r²SCAN gives BaZr2SnO6 [R3m] a wavenumber of the strongest IR band of 210 cm-1, an integrated molar absorption coefficient of the strongest IR line of 4699 km/mol per formula unit, a total IR intensity per unit volume of 89.64 km/mol per Å³, an IR intensity ratio I_max/ΣI of 35 % and a frequency of the highest optical mode at q = 0 neglecting LO–TO splitting of 800 cm-1.